Crystal, Symmetry, Method, Result
hexagonal calcium cadmium silicide CaCdSi, P63/mmc, optB86b-vdW, unit cell volume (6 atoms) 137.1 Å³
monoclinic ordered MoS0.25Te1.75, Cm, rev-vdW-DF2, unit cell volume 587.8 Å³; number of atoms in the cell 24; volume per atom 24.49 Å³
monoclinic magnesium ruthenium oxide MgRuO4, P2/c, r2SCAN, unit cell volume 127.7 Å³; number of formula units Z 2
MnSc4Se7, Cm, r2SCAN, unit cell volume (24 atoms) 528.5 Å³
rhombohedral BAlAsSb, R3m, PET-OMAD-S (machine-learned potential), unit cell volume (hexagonal axes) 245.5 Å³; number of atoms in the cell 12
rhombohedral Pd-Au compound PdAu6, R-3m, r2SCAN, "unit cell volume (hexagonal axes, 21 atoms) 362.4 Å³"
monoclinic Cs2S2O5, P21/m, r2SCAN+rVV10, unit cell volume (Z = 2) 352.8 Å³; volume per atom 19.60 Å³
monoclinic strontium selenide SrSe2, C2/c, LDA, unit cell volume 324.5 Å³; number of formula units Z 4